Calculated properties

With r²SCAN, we obtain for Ba$_{3}$ScGe (P4/nmm) a magnetic moment of 0.00 μB per formula unit. Calculations on LaCrSbO$_{6}$ (P2/c) with r2SCAN+U (remark: the magnetic order is undecided) yield a magnetic moment of 2.00 μB per formula unit. Calculations on Ti3O (I4/mmm) with r²SCAN yield a magnetic moment of 0.00 μB per formula unit. With r²SCAN, we obtain for Cu$_{4}$FeSe$_{4}$ (I$\bar{4}$2m) a magnetic moment of 4.00 μB per formula unit.